Calculated properties

Formula; Symmetry; Functional; Result
Mg₂Pd₂In; P4/mbm; r2SCAN; cell volume V (Z = 2) 178.5 Å³
ErNiAl₄; Cmcm; r2SCAN; cell volume V (Z = 4) 402.2 Å³
Ba3GeS5; Pnma; revPBE+D3; cell volume V (36 atoms) 970.9 Å³
BaAg₂Pd; Cmcm; PET-MAD-S 1.6 (machine-learned potential); cell volume V (Z = 4) 396.2 Å³
CsRbO; Pnma; r2SCAN+rVV10; "cell volume V 302.0 Å³; number of formula units Z 4"
IrP2O5; C2; r2SCAN+rVV10; cell volume V (144 atoms) 1747 Å³
W2Mo2Se3Te5; P3m1; rev-vdW-DF2; cell volume V (12 atoms) 281.5 Å³
ordered IrSn₀.₅Ge₀.₅Te₄; P1̄; LDA; "cell volume V 310.5 Å³; number of atoms in the cell 12"
germania (GeO₂); I4₁/amd; PBE+D3; "cell volume V 128.9 Å³; number of atoms in the cell 12; volume per atom 10.74 Å³"
NbMoN₂; Pmm2; PET-OMat-S (machine-learned potential); "cell volume V (Z = 1) 42.46 Å³; volume per atom 10.61 Å³"
Rb2K2SrCa3Sb4; Fmm2; PBEsol; "cell volume V 1921 Å³; number of formula units Z 4"
NaTlGeO₄; Pnma; r2SCAN; cell volume V (Z = 4) 380.5 Å³